1. Rb4Mn3F11 in P4mm, transition: Curie: r2SCAN+U fit to orders, Monte Carlo T_C from J_ij fitted to energies of spin configurations 48 K